Simulation summary

[r²SCAN+rVV10] CsRh₄Pd₆Zn₄As₄ (Cmmm): surface energy of the most stable facet and termination = 0.47 J/m^2
[r2SCAN] VBO4 (I-4): largest electro-optic tensor element rij = 3.96 pm/V, largest EO figure of merit n³r = 25.1 pm/V, maximum n³r/ε with ε along the applied field = 3.36 pm/V
[r2SCAN] HfV₆Rh (P4/nmm): ρ = 8.42 g/cm3, energy above the lowest-energy combination of other phases = 68 meV atom⁻¹, cohesion energy = 5.16 eV atom⁻¹, Fermi-level density of states = 1.09 per eV per atom
[r²SCAN+rVV10] spinel CdIn₂Se₄ (Fd-3m), neutral V_In center, indium-rich environment: formation energy = 4.47 eV
[r2SCAN] zircon-type HfSiO₄, B_Si-Ti_Hf associate: lowest calculated energy vs. the NN pair (charge -1, separation 4.65 Å) = 0.14 eV
[r2SCAN] Ni₃PtSi₂ (P4mm), (111) slab, Si termination above Ni: E_vac − EF = 5.04 eV
[r²SCAN+rVV10 shifted to the HSE06 gap] K2RaSnPo4 (I-42m): n∞ = 2.80, electronic contribution to the dielectric constant = 7.86, 589 nm refractive index = 4.27, long-wavelength birefringence = 0.029, Δn(589 nm) = 0.632, direct absorption onset at α = 1 μm⁻¹ = 1.66 eV
[HSE06] Fr2HgF6 (Fm-3m): largest absolute integrated magnetization in any Hg atomic sphere = 0.59 μB, largest absolute integrated magnetization in any F atomic sphere = 0.24 μB
[r2SCAN] Y₃Te₂ (Pnma): volume = 28.7 Å³ per atom
[rVV10] C₆Cl₂N₂S₄ (P2₁/c), at 6 GPa: lowest ω_opt(Γ) (< 0 if imaginary) = 42.96 1/cm
[r2SCAN] MnFe₂GaN (C2/m): bulk resistivity times mean free path along the axis where the product is largest = 27.6 ×10⁻¹⁶ Ω m²
[r2SCAN] Mn5Ge2 (Ibam), at 300 K: force from third-order IFCs as % of that from second-order IFCs at classical thermal displacements = 18, percent 4-phonon contribution to τ⁻¹ of heat-carrying phonons = 6, coherence contribution to lattice thermal conductivity in percent = 11
[strained cells' levels (r²SCAN, without spin-orbit coupling)] HgZnSe₂ (Pna2₁), temperature: 900, bands: hse06, carriers: electrons, doping: 19: deformation potential constant E1 for electrons = 5.2 eV
[PBEsol] B19 VPt, uniaxial strain ε = +4.5% along [001] (remark: without LO-TO splitting): highest phonon wavenumber at q = 0 (without LO–TO splitting) = 245 1/cm
[r²SCAN+rVV10] SrTiO₃(100) (Pm-3m)/BaSrTi₂O₆(110) (I4mm) [perovskite (100)] junction: work of separation W_sep = 2.92 J/m^2, shortest interatomic distance across the interface = 1.93 Å, interface dipole barrier = -2.72 eV
[SevenNet-l3i5 (machine-learned potential)] B₄PAs₂Sb (R3m): K0 = 128 GPa
[r²SCAN+rVV10] In₂Te₃ (Imm2), temperature: 600 K: median group velocity of heat-carrying phonons along the direction of lowest thermal conductivity = 0.86 km/s, median relaxation time τ of the heat carriers in the most thermally resistive direction = 7.5 ps
[r2SCAN] BaAgGa₂ (R-3m): gallium electric field gradient (Vzz) = 1.14 ×10²¹ V/m², quadrupole asymmetry parameter for gallium = 0.00, magnitude of CQ(Ga) = 4.71 MHz, highest pure quadrupole resonance frequency of gallium = 2.36 MHz
[HSE06] Ti3SiB (Cmcm), at 2 GPa: volume = 13.8 Å³ per atom
[r²SCAN with HSE06 band edges] zinc-blende GeSi (F-43m), F_Ge center, in the growth regime where the defect forms most readily: defect formation energy ΔHD,q (q = +1, EF = EV) = 3.65 eV, defect formation energy ΔHD,q (q = 0, EF = EV) = 3.92 eV, defect formation energy ΔHD,q (q = -1, EF = EV) = 4.49 eV, defect formation energy ΔHD,q (q = -2, EF = EV) = 5.69 eV, defect formation energy ΔHD,q (q = -3, EF = EV) = 6.75 eV
[r²SCAN+U+rVV10] Rb3NaCo2Br8 (P-3m1): energy offset ΔE to the next same-spin valence band = 0.00 eV
[r²SCAN with spin–orbit coupling] AuAlSe₂ (Ibam): Eg (r2SCAN+SOC) = 1.53 eV
[r2SCAN] CuInSn₂ (R3m): ε″ (interband, 3 eV) = 9.2, ε″ (interband, 5 eV) = 3.8
[r2SCAN] NdCuIn (P-62m): partial DOS of Nd 5d states at EF per eV and Nd atom = 0.90, partial DOS of Cu 3d states at EF per eV and Cu atom = 0.086, partial DOS of In 5s states at EF per eV and In atom = 0.023, partial DOS of In 5p states at EF per eV and In atom = 0.51